RuCo3Ni3 in I4mm was studied in r2SCAN, where its cell volume (Z = 2) equals 155.8 Å³. rhombohedral NaTi2TaO6 in R-3 was studied in N12, where its volume of the conventional unit cell (hexagonal axes) equals 349.5 Å³ and its number of atoms in the cell equals 30. Within SevenNet-l3i5 (machine-learned potential), tetragonal AgAlSnS4 in I-4 is found to have a volume of the unit cell (14 atoms) of 349.0 Å³. cubic AlPd3 in Pm-3m was studied in vdW-DF-cx, where its unit-cell volume equals 57.41 Å³ and its number of formula units Z equals 1. tetragonal Na4Cr3F12 in P42/n was studied in r²SCAN+U, where its unit cell volume (Z = 2) equals 478.8 Å³. Within vdW-DF3-opt2, cubic antiperovskite MgNi3C is found to have a volume of the conventional unit cell of 54.75 Å³ and a number of atoms in the cell of 5. monoclinic LiZnBO3 in Cc was studied in HSE06, where its conventional cell volume (24 atoms) equals 248.4 Å³ and its volume per atom equals 10.35 Å³. Within rVV10, hexagonal GST-147 is found to have a cell volume V (12 atoms) of 397.6 Å³ and a volume per atom of 33.13 Å³.